Simulation summary

GaAl3N4 (Cm), silicon substitutional on gallium, at the defect's most favorable μ limit by r²SCAN with HSE06 band edges -> defect formation energy of the +1 charge state for EF at the valence band edge -2.76 eV, defect formation energy of the 0 charge state for EF at the valence band edge 2.07 eV